{"formula": "silver magnesium fluoride (AgMgF5)", "sg": "C2/c", "xc": "r2SCAN meta-GGA", "volume [Å³ per atom]": 13.3}
{"formula": "tavorite-type lithium cobalt fluorosulfate", "xc": "HSE06 hybrid DFT", "sizes of the largest moments within atomic spheres (Co) [μB]": 2.63}
{"formula": "intermetallic La6CoRhIr2", "sg": "R3", "xc": "r2SCAN meta-GGA", "remark": "metallic, and in good metals electrons carry most of the heat", "bulk over shear modulus": 3.01, "longitudinal sound speed [km/s]": 3.11, "transverse sound speed [km/s]": 1.49, "mean sound speed [km/s]": 1.68, "Debye temperature [K]": 162, "minimum lattice thermal conductivity [W/(m K)]": 0.36}
{"formula": "rubidium cerium scandium sulfide (Rb2CeSc2S6)", "sg": "C2/m", "case": "temperature: 600 K", "xc": "r2SCAN+rVV10", "lattice thermal conductivity [W/(m K)]": 1.1, "isotopically pure lattice thermal conductivity [W/(m K)]": 1.1, "lattice thermal conductivity in 100 nm grains [W/(m K)]": 0.96, "lattice thermal diffusivity [mm²/s]": 0.74, "isochoric heat capacity [MJ/(m³ K)]": 1.49, "heat capacity weighted anharmonic linewidth percent of frequency": 4.1}
{"formula": "Pnna BiTaO4(100) covered by P6_3/mmc Ti2AlN(0001)", "xc": "r2SCAN+rVV10", "shortest distance across [Å]": 1.99}
{"formula": "calcium nickel fluoride (CaNi2F6)", "sg": "P-31m", "xc": "r2SCAN+U", "vibrational free energy (50 K) [meV/atom]": 51, "vibrational free energy (100 K) [meV/atom]": 49, "vibrational free energy (200 K) [meV/atom]": 38, "vibrational free energy (298 K) [meV/atom]": 19, "vibrational free energy (600 K) [meV/atom]": -80, "vibrational free energy (1000 K) [meV/atom]": -269}
{"formula": "Hf2Ti4Ga3N3", "sg": "C2/c", "xc": "r2SCAN meta-GGA", "resistivity times mean free path along worst axis [×10⁻¹⁶ Ω m²]": 28.8}
{"formula": "Zr6NiTe2", "sg": "P-62m", "xc": "r2SCAN meta-GGA", "computed band gap [eV]": 0.00}
{"formula": "tantalum tungsten sulfide (Ta2WS6)", "sg": "C2/m", "xc": "r2SCAN+rVV10", "bulk modulus [GPa]": 47}
{"formula": "Ba3AgFe2O9", "sg": "P-3m1", "xc": "r2SCAN+U", "plasma frequency [eV]": 1.14, "rms Fermi velocity [×10⁵ m/s]": 2.06, "resistivity times mean free path [×10⁻¹⁶ Ω m²]": 86.5, "lowest plasma frequency [eV]": 0.69, "highest plasma frequency [eV]": 1.31, "resistivity times mean free path along best axis [×10⁻¹⁶ Ω m²]": 68.6}
{"formula": "baddeleyite-type tantalum oxynitride", "case": "native nitrogen interstitial (N_i), defect formation energy minimized over growth conditions", "xc": "r2SCAN with HSE06 band edges", "remark": "further charges may be stable", "formation energy with Fermi level at valence band top (charge -3) [eV]": 12.82}
{"formula": "strontium niobium tungsten nitride (Sr2NbWN5)", "sg": "Cmc2_1", "xc": "r2SCAN meta-GGA", "largest shear thickness coupling k2 [%]": 1.0, "largest clamped film e31f [C/m²]": 0.75, "largest harvesting figure [GPa]": 5.4}
{"formula": "V3Al7", "sg": "C2/m", "xc": "r2SCAN meta-GGA", "states at the Fermi level [per eV per atom]": 0.45}
{"formula": "C14H18Cu2N2O14", "sg": "P-1", "case": "(1-10) surface, ending in O (out of CO) over H (out of 3 H), half a plane of H, half a plane of O, half a plane of C, half a plane of O, half a plane of H, 2 H (out of 3 H), CO, C (out of CO) and C2H2, from the bulk band edges", "xc": "r2SCAN+rVV10", "surface ionization energy [eV]": 6.71}
{"formula": "LaPdAuGe2", "case": "(100) film, about 9 Å thick (on the ordered crystal's own axes)", "xc": "TM", "work function [eV]": 4.07}
{"formula": "intermetallic Ta2AgGa5", "sg": "P4/mmm", "case": "using the Ta2AgAl5 cell parameters", "xc": "DFT (PBEsol)", "computed band gap [eV]": 0.00}
{"formula": "intermetallic Sr3Ir", "sg": "Cmcm", "xc": "r2SCAN+rVV10", "states at the Fermi level [per eV per atom]": 0.58}
{"formula": "strontium copper fluoride (SrCu2F6)", "sg": "C2/m", "xc": "r2SCAN+U", "energy above hull [meV/atom]": 32, "density [g/cm³]": 4.26}
{"formula": "intermetallic HfSn2(0001)", "sg": "P6_222", "xc": "r2SCAN meta-GGA", "work function [eV]": 4.01}
{"formula": "yttrium bismuth selenide (YBiSe3)", "sg": "P2_1/m", "xc": "r2SCAN with spin–orbit coupling", "remark": "The undoped crystal's own electrons and holes change the coefficient by 10 μV/K or more up to 10¹⁸ per cm³ at 900 K, and the second set's often at heavier doping and lower temperature too. Those values hang on the gap, and on giving electrons and holes the same relaxation time. r2SCAN usually makes a gap too narrow. HSE06 gives these bands a gap of 1.04 eV", "undoped conductivity over relaxation time (best conducting, 600 K) [×10¹⁸ per Ω m s]": 0.0019, "undoped conductivity over relaxation time (best conducting, 900 K) [×10¹⁸ per Ω m s]": 0.044, "undoped conductivity over relaxation time (second, 600 K) [×10¹⁸ per Ω m s]": 0.0015, "undoped conductivity over relaxation time (second, 900 K) [×10¹⁸ per Ω m s]": 0.043, "undoped conductivity over relaxation time (third, 600 K) [×10¹⁸ per Ω m s]": 0.00048, "undoped conductivity over relaxation time (third, 900 K) [×10¹⁸ per Ω m s]": 0.014}
{"formula": "Cr4GaC2As", "sg": "P-6m2", "xc": "r2SCAN meta-GGA", "bulk modulus [GPa]": 148}
{"formula": "intermetallic GdNi3Al9", "sg": "R32", "xc": "r2SCAN, Reuss's bound at 300 K", "Reuss bulk modulus at 300 K by r2SCAN [GPa]": 107.9}
{"formula": "strontium cobalt arsenide (SrCo2As2)", "sg": "I4/mmm", "xc": "r2SCAN meta-GGA", "field gradient Vzz (Sr) [×10²¹ V/m²]": -2.16, "field gradient's asymmetry (Sr)": 0.54, "quadrupole coupling size (Sr) [MHz]": 15.9, "highest NQR line (Sr) [MHz]": 2.59, "field gradient Vzz (Co) [×10²¹ V/m²]": 1.51, "field gradient's asymmetry (Co)": 0.87}
{"formula": "InGa5TeSe5", "sg": "Cm", "case": "2D sheet, 2 layers thick", "xc": "HSE06+D3", "cleavage energy [J/m²]": 0.19}